[r²SCAN+rVV10] tetragonal CaCdSe2 (P4/nmm, No. 129): calculated Eg = 1.57 eV